ZrHf2SSe5 in P3m1, No. 156
functional: rVV10
electron effective mass m*: 0.49 mₑ

indium niobate (InNbO4) in P2/c, No. 13
functional: r2SCAN+rVV10
net magnetization: 0.00 μ_B/atom

Au2CaF8 in P4/mcc, No. 124, T/K = 300
functional: DFT (r2SCAN)
κ_lat (a axis): 1.3 W/mK
b-direction phonon thermal conductivity kph: 1.3 W/mK
κL,c: 2.0 W/mK

Na4Se3S in P3m1, No. 156
functional: DFT (r2SCAN)
effective hole mass parallel to the ab plane: 3.1 mₑ
hole effective mass along the c axis: 1.1 mₑ

TiNbSb in P4/nmm, No. 129
functional: DFT-LDA
volume per atom: 18.2 Å³/atom

Sm3Si2O6Cl5 in C2/m, No. 12
functional: DFT (r2SCAN)
volume per atom: 20.4 Å³/atom

Li3BN2 in P21/c, interstitial B
functional: r2SCAN with HSE06 band edges
remark: further charges may be stable
(3+/+) thermodynamic transition level below the conduction band edge: 2.47 eV
(+/0) thermodynamic transition level below the conduction band edge: 1.44 eV
(0/-) thermodynamic transition level below the conduction band edge: 1.42 eV
(-/2-) thermodynamic transition level below the conduction band edge: 0.44 eV
(2-/3-) thermodynamic transition level below the conduction band edge: 0.04 eV

clausthalite (lead selenide)
functional: hybrid DFT (HSE06)
computed smallest direct gap: 0.72 eV
computed band gap including spin-orbit coupling: 0.15 eV
computed minimum vertical band gap in the presence of SOC: 0.15 eV
experiment: smallest direct gap = 0.29 eV (rocksalt, 300 K, direct), band gap = 0.26 eV (halite, 298 K)

thortveitite-type Ca2As2O7 in C2/m
functional: DFT (r2SCAN)
ΔEf: -2.27 eV atom⁻¹

Zr4Au in I4/mmm
functional: EAM (force field)
frequency of the lowest Γ-point optical mode (negative values denote imaginary frequencies): 57.65 1/cm

Al2Ga6N3As5 in P1, No. 1, substitutional O impurity at the N site (site 2 of 3), 1-in-6 replacement
functional: TM
remark: doubtful: it includes the strain energy of another functional's geometry
substitutional energy: -2.01 eV

Mn2CuGa in Fm-3m, (110) surface
functional: DFT (r2SCAN)
γ_surf: 1.43 J m⁻²